DFT results

Within PBEsol, ordered Sn0.25Ge0.75Se0.75Te0.25 in R3m, no. 160 (remark: without LO-TO splitting) is found to have a highest Γ-point phonon frequency of 185 1/cm.

GaTeF in Pnnm was studied in r2SCAN+rVV10 (remark: without LO-TO splitting), where its highest Γ-point phonon frequency equals 592 1/cm.

cubic Laves phase NbCr2 was studied in rVV10 (remark: without LO-TO splitting), where its highest Γ-point phonon frequency equals 405 1/cm.

Within MACE-MPA-0 (machine-learned potential), BaVNiAs2 in I-4m2, no. 119 (remark: without LO-TO splitting) is found to have a highest Γ-point phonon frequency of 239 1/cm.